Crystal; Symmetry; Method; Calculated energy band gap [eV]
triclinic LaBi₇Ti₆O₂₄; P1; HSE06; 3.81